First-principles data

TaCu5 [P-62m] was studied in PET-MAD-S 1.6 (machine-learned potential), where its volume of the unit cell (6 atoms) equals 76.01 Å³ and its volume per atom equals 12.67 Å³.

Within MACE-MPA-0 (machine-learned potential), ordered CaAl0.5Ga1.5B2O7 [R3] is found to have a volume of the unit cell (hexagonal axes, 72 atoms) of 1007 Å³ and a volume per atom of 13.99 Å³.

Within DFT-r2SCAN, Sc2PdGa3 [P3m1] is found to have a unit cell volume (Z = 1) of 108.0 Å³.

NiCu2 [I4/mmm] was studied in DFT-HSE06, where its volume of the conventional unit cell equals 68.20 Å³ and its number of formula units Z equals 2.